First-principles data

PtSnSe4 (C2/m) / r2SCAN+rVV10 / effective mass of electrons 0.54 m0
CsLa2PS2 (P-3m1) / HSE06 / calculated minimum direct band gap 2.06 eV / calculated band gap including spin-orbit coupling 1.68 eV